First-principles data

tetragonal CaNi2GaSi (I4mm, tetragonal); PBEsol; mean density of states in a window of roughly ±0.2 eV centred on E_F: 0.627 states/eV per atom; G_H: 40.96 GPa; Young's modulus (Voigt–Reuss–Hill average): 108.0 GPa; stiffness matrix element C11: 158.2 GPa; stiffness matrix element C12: 43.48 GPa; stiffness matrix element C13: 86.38 GPa